At the r²SCAN level, Ta14Al (space group P42/mnm) shows a volume of the conventional unit cell (30 atoms) of 545.4 Å³.
According to r²SCAN, rhombohedral Nb6Co7As7 (space group R3) has a volume of the conventional unit cell (hexagonal axes) of 940.2 Å³ and a number of atoms in the cell of 60.
At the r2SCAN+rVV10 level, Sr2Pd2GeP (space group P-6m2) shows a volume of the conventional unit cell of 137.8 Å³ and a number of formula units Z of 1.
At the GGA-PBEsol level, ZrPd5 (space group Cmmm) shows a volume of the conventional unit cell of 183.9 Å³ and a number of atoms in the cell of 12.
According to r2SCAN+rVV10, monoclinic In(NH3)(NH2)F2 (space group P21/c) has a volume of the conventional unit cell (Z = 4) of 350.4 Å³.
At the r²SCAN level, orthorhombic Li2CaBeN2 (space group Pnnm) shows a volume of the conventional unit cell of 134.9 Å³ and a number of atoms in the cell of 12.
According to r²SCAN, cubic Ni2Cu2Be3Si (space group Pn-3m) has a volume of the conventional unit cell (Z = 2) of 155.8 Å³.
According to HSE, Y4O (space group Pm-3m) has a volume of the conventional unit cell (Z = 1) of 122.7 Å³ and a volume per atom of 24.54 Å³.
At the GGA-PBE level, Pb2CdAs2 (space group Cmc21) shows a volume of the conventional unit cell of 571.6 Å³, a number of formula units Z of 4 and a volume per atom of 28.58 Å³.
According to DFT-LDA, orthorhombic TiNb2C2 (space group Immm) has a volume of the conventional unit cell (10 atoms) of 124.0 Å³ and a volume per atom of 12.40 Å³.
According to r²SCAN, tetragonal Pr2BiO2 (space group I4/mmm) has a volume of the conventional unit cell of 230.7 Å³, a number of atoms in the cell of 10 and a volume per atom of 23.07 Å³.
According to r²SCAN, hexagonal RuSi (space group P-6m2) has a volume of the conventional unit cell of 28.18 Å³ and a number of formula units Z of 1.
At the HSEsol level, orthorhombic Si2(CN2)N2 (space group Aea2) shows a volume of the conventional unit cell (28 atoms) of 366.5 Å³ and a volume per atom of 13.09 Å³.
At the r²SCAN level, trigonal Y8Ir (space group P-3m1) shows a volume of the conventional unit cell (Z = 1) of 289.7 Å³ and a volume per atom of 32.19 Å³.
According to GGA-PBEsol, MnIr4 (space group I4/m) (remark: not the ground state) has a volume of the conventional unit cell (10 atoms) of 135.1 Å³.
According to BEEF-vdW, YGeNO2 (space group Imma) has a volume of the conventional unit cell (20 atoms) of 223.5 Å³.
According to r²SCAN, CsCl-type SiCo has a volume of the conventional unit cell (2 atoms) of 21.09 Å³ and a volume per atom of 10.55 Å³.
At the HSE level, rhombohedral LiBaSF (space group R-3m) shows a volume of the conventional unit cell (hexagonal axes, 24 atoms) of 518.9 Å³.
At the r²SCAN level, rhombohedral Co4Zn2GaGe (space group R-3m) shows a volume of the conventional unit cell (hexagonal axes) of 276.5 Å³ and a number of atoms in the cell of 24.
According to DFT-LDA, fcc Co has a volume of the conventional unit cell of 40.12 Å³ and a number of atoms in the cell of 4.
At the rSCAN level, monoclinic Mo2As3 (space group C2/m) shows a volume of the conventional unit cell of 348.3 Å³ and a number of atoms in the cell of 20.
At the rVV10 level, beta′-CuZn shows a volume of the conventional unit cell of 26.56 Å³, a number of atoms in the cell of 2 and a volume per atom of 13.28 Å³.
According to HSE, RaBaHf2O6 (space group Fm-3m) has a volume of the conventional unit cell of 590.4 Å³, a number of formula units Z of 4 and a volume per atom of 14.76 Å³.
At the r2SCAN+rVV10 level, orthorhombic Ra2CdO3 (space group Pnma) shows a volume of the conventional unit cell (Z = 4) of 476.2 Å³ and a volume per atom of 19.84 Å³.
According to r²SCAN, ScNi2Ge (space group Fm-3m) has a volume of the conventional unit cell of 212.6 Å³ and a number of formula units Z of 4.
At the r²SCAN level, tetragonal La12Ni2Sn3 (space group I4/mmm) shows a volume of the conventional unit cell of 1073 Å³ and a number of formula units Z of 2.
At the GGA-PBEsol level, orthorhombic Ca3ZnPS2Cl (space group Immm) shows a volume of the conventional unit cell (Z = 2) of 346.3 Å³ and a volume per atom of 21.64 Å³.
At the PBE0 level, gadolinium gallium garnet (Gd3Ga5O12) shows a volume of the conventional unit cell (Z = 8) of 1898 Å³ and a volume per atom of 11.86 Å³.
At the GGA-PBEsol level, trigonal Ce2NOCl (space group P3m1) shows a volume of the conventional unit cell of 93.14 Å³ and a number of atoms in the cell of 5.
At the B3LYP level, tetragonal NaGaSe2 (space group I-42d) (remark: doubtful: it relaxed to a cell whose proportions differ from the given one's by over 8%) shows a volume of the conventional unit cell of 448.7 Å³ and a number of formula units Z of 4.
At the GFN1-xTB (tight binding) level, hexagonal WMoSe4 (space group P-6m2) (remark: doubtful: it relaxed to a cell whose proportions differ from the given one's by over 8%) shows a volume of the conventional unit cell of 116.1 Å³ and a number of formula units Z of 1.
According to r²SCAN, SrMg2As2 (space group P-3m1) has a volume of the conventional unit cell of 125.2 Å³ and a number of atoms in the cell of 5.